Computed values

Calculations on Sr3W2O8F2 in P-1, triclinic with r2SCAN yield a total magnetic moment per atom of 0.00 μB/atom.

With r2SCAN+rVV10, we obtain for Ba2SbCl in P21/c, monoclinic a V/N of 39.1 Å^3/atom.